DFT results

V6Ga2Al (P-1) was studied in r2SCAN, where its E_above_hull equals 79 meV atom⁻¹, its E$_{coh}$ equals 4.35 eV atom⁻¹, its density of states at the Fermi level equals 0.75 per eV per atom, its γ$_{band}$ equals 15.84 mJ/(mol K²) and its density equals 6.37 g/cm3.
Within r2SCAN, La2Fe3B5 (C2) is found to have an E_above_hull of 112 meV atom⁻¹, an E$_{coh}$ of 5.56 eV atom⁻¹, a density of states at the Fermi level of 0.39 per eV per atom, a γ$_{band}$ of 9.2 mJ/(mol K²) and a density of 6.36 g/cm3.
Within r2SCAN, Pa$_{3}$P$_{4}$ (No. 220) is found to have an E_above_hull of 0.0 meV atom⁻¹, an E$_{coh}$ of 6.03 eV atom⁻¹, a density of states at the Fermi level of 1.37 per eV per atom, a γ$_{band}$ of 22.61 mJ/(mol K²), a density of 9.52 g/cm3 and a ΔE$_{f}$ with SOC of -1.393 eV atom⁻¹.
Within r2SCAN, SnYBa (No. 129) is found to have an E_above_hull of 25 meV atom⁻¹, an E$_{coh}$ of 3.88 eV atom⁻¹, a density of states at the Fermi level of 0.11 per eV per atom, a γ$_{band}$ of 0.81 mJ/(mol K²), a density of 5.06 g/cm3 and a ΔE$_{f}$ with SOC of -0.746 eV atom⁻¹.
Ca2MgGa4Al3 (P-4m2) was studied in r2SCAN, where its E_above_hull equals 35 meV atom⁻¹, its E$_{coh}$ equals 3.18 eV atom⁻¹, its density of states at the Fermi level equals 0.19 per eV per atom, its γ$_{band}$ equals 4.6 mJ/(mol K²) and its density equals 3.74 g/cm3.
Sn$_{3}$AgSr (No. 63) was studied in r2SCAN, where its E_above_hull equals 54 meV atom⁻¹, its E$_{coh}$ equals 3.21 eV atom⁻¹, its density of states at the Fermi level equals 0.30 per eV per atom, its γ$_{band}$ equals 3.50 mJ/(mol K²), its density equals 6.47 g/cm3 and its ΔE$_{f}$ with SOC equals -0.317 eV atom⁻¹.
Within r2SCAN, Zn$_{3}$Zr$_{4}$Mg (No. 123) is found to have an E_above_hull of 49 meV atom⁻¹, an E$_{coh}$ of 3.81 eV atom⁻¹, a density of states at the Fermi level of 0.23 per eV per atom, a γ$_{band}$ of 4.40 mJ/(mol K²) and a density of 6.36 g/cm3.
Zn$_{3}$MgCa$_{4}$ (No. 166) was studied in r2SCAN, where its E_above_hull equals 37 meV atom⁻¹, its E$_{coh}$ equals 1.98 eV atom⁻¹, its density of states at the Fermi level equals 0.69 per eV per atom, its γ$_{band}$ equals 12.96 mJ/(mol K²) and its density equals 3.05 g/cm3.